Computed values

When TiNi4Cu (space group F-43m, #216) (at 10 GPa) is calculated with vdW-DF3-opt2, the electronic DOS in a window of about ±0.2 eV centered on the Fermi energy is 0.602 states/eV per atom.